## carbon disulfide (CS2) [P42/mnm, no. 136]
optB88-vdW results
unit cell volume (6 atoms): 157.0 Å³